barium silver zirconium fluoride BaAgZrF7 (Pnma) | DFT-r2SCAN | electron occupation of the 2p subshell per fluorine atom: 5.6 | VBM-referenced center of mass of the occupied F 2p partial DOS: -3.96 eV
intermetallic Sr2Au6Al (Fm-3m) | DFT-r2SCAN | imaginary part of the dielectric constant due to interband transitions at 3 eV: 4.6 | imaginary part of the dielectric constant due to interband transitions at 5 eV: 4.3
film of Cu3Au(111) on rutile-structured GeO2(100) | r²SCAN+rVV10 (remark: this method failed a lab check: a work of adhesion's change between two substrates) | work of separation: 0.68 J m-2 | Wad (capped at 2γ_metal): 0.68 J m-2 | contact angle: 126 degrees
silver iron vanadium sulfide Ag2FeVS4 (Amm2), cell parameters taken from Ag2FeSnS4 | MACE-MPA-0 (machine-learned potential) | Γ-point frequency of the computational cell's topmost phonon branch: 303.0 cm^-1
RbCN (Pmmn), cell parameters taken from KCN | DFT-r2SCAN | average nearest-neighbor distance ⟨dNN⟩: 1.737 Å | average of the 8 shortest interatomic distances from the Rb site: 3.029 Å
Cs2PbCl2At2 (I4/mmm), +2% uniaxial strain along [110] | DFT-r2SCAN | unit-cell parameter a: 5.763 Å | lattice constant c: 19.43 Å | ρ: 4.961 g cm⁻³ | average nearest-neighbor distance ⟨dNN⟩: 3.254 Å | d_min(At–first shell): 3.285 Å | largest At–ligand distance in the first coordination shell: 3.285 Å
ZnB2O4 (zinc metaborate) (Pnma), temperature: 300 | Boltzmann equation in PET-MAD, on a structure that the potential relaxed and DFT didn't | isotropic average of the lattice thermal conductivity κl at 300 K from MLP-based BTE calculations: 26.82 W m-1 K-1 | BTE-calculated κ_latt in the direction of easiest heat flow at 300 K (ML interatomic potential): 31.85 W m-1 K-1 | lowest directional lattice thermal conductivity at 300 K from the Boltzmann transport equation with a machine-learning interatomic potential: 17.12 W m-1 K-1 | highest-to-lowest directional ratio of lattice thermal conductivity κl at 300 K obtained by solving the BTE with a machine learning potential (MLP): 1.86 | Tr(κL)/3 of the isotope-pure crystal at 300 K from the phonon Boltzmann equation with an ML interatomic potential: 28.17 W m-1 K-1 | avg. phonon linewidth/frequency (300 K, BTE, ML potential): 0.86 %
ordered CdTe0.5S0.5 (P-4m2) | r²SCAN+rVV10 | ab-plane effective electron mass: 0.13 m₀ | electron effective mass along the c axis: 0.12 m₀
VO (vanadium(II) oxide) (P-62m), cell parameters taken from TiO | DFT-r2SCAN (remark: doubtful) | net magnetic moment μ: 0.29 μ_B/atom
ordered CdTe0.5Se0.5 (P-4m2), T/K = 300 | r²SCAN+rVV10 | phononic part of the thermal conductivity: 3.6 W m-1 K-1 | κL (isotopically pure): 3.6 W m-1 K-1 | phonon thermal conductivity κph in grains of size 100 nm: 2.0 W m-1 K-1 | lattice thermal diffusivity αL: 2.8 mm²/s | CV: 1.28 MJ/(m³ K) | heat-capacity-weighted anharmonic linewidth (% of frequency): 3.1
V3B7 (P6/m), spin-orbit: if heavy | DFT-r2SCAN | r2SCAN logarithmically averaged phonon energy ħω_log, with the spin-orbit coupling correction if any: 47.7 meV | r2SCAN λ⟨ω²⟩ with spin-orbit correction where applied: 590 meV²
La4Si2O7Se3 (I4_1/amd), fluorine substitutional on selenium (F_Se), 4a site at (0, 0.75, 0.12) | DFT-HSE06 | donor level (+/0) above Ev: 3.23 eV | donor ionization energy (+/0): 0.10 eV
Ta3GeB2 (P6_3/mmc) | DFT-r2SCAN | imaginary part of the dielectric constant due to interband transitions at 3 eV: 14 | imaginary part of the dielectric constant due to interband transitions at 5 eV: 14
GeNb2Te4 (P-1), temperature: 300 | Boltzmann equation in r²SCAN+rVV10 | mean κ_lat at T = 300 K obtained by solving the phonon Boltzmann equation with r2SCAN force constants: 9.35 W m-1 K-1 | κ_lat along the lowest-conductivity axis (T = 300 K, r2SCAN+rVV10): 1.59 W m-1 K-1 | max/min LTC anisotropy at 300 K (DFT-r2SCAN + BTE): 8.55 | mean fractional phonon linewidth ⟨Γ/ω⟩ at T = 300 K from vdW-corrected r²SCAN: 0.8 % | relative coherence contribution to the lattice thermal conductivity at 300 K (BTE, r2SCAN): 0.99 %
C4H14Li2O12P4 (C2/c) | r²SCAN+rVV10 | calculated energy gap: 6.26 eV
CsSrRu2Rh2Ge2As2 (P-4m2) | DFT-r2SCAN | cell volume per atom: 21.8 Å³/atom
TiP2 (titanium diphosphide) (P4/nmm) | DFT-r2SCAN | optical absorption per unit volume of a small spherical particle in water between 400 and 700 nm: 8.9 μm²/μm³ | optical absorption per unit volume of a small spherical particle in water between 700 and 1350 nm: 3.3 μm²/μm³
Ruddlesden-Popper Sr3Cr2O7 | r²SCAN+U | calculated direct band gap: 0.52 eV
CsAgPo (P4/nmm), biaxially strained by +1% in the (001) plane | CAM-B3LYP+SOC | lowest zone-centre optic mode frequency (negative when imaginary): 24.20 cm^-1
intermetallic WTa5Ti2 (P-4m2) | MACE-MPA-0 (machine-learned potential) | cell volume per atom: 18.0 Å³/atom
Cu2MgSiS3Te (Cm) | DFT-HSE06 | ΔHf: -0.71 eV atom⁻¹
ThMo6Se8 (R-3), (01-12) surface | r²SCAN+rVV10 | surface formation energy: 0.92 J m-2
C6H6Au2N4Sn (C2/c) | r²SCAN+rVV10 shifted to the HSE06 gap | refractive index for 589 nm light polarised parallel to the b-axis: 1.86 | refractive index n at 5° from [100] (λ = 589 nm): 1.97 | RI at 589 nm (close to the ab-plane normal): 2.10
HgIn4As4Se (R3m), F on Se's site | r²SCAN+rVV10 with HSE06 band edges | donor level (+/0) above Ev: 0.30 eV | donor ionization energy (+/0): 0.00 eV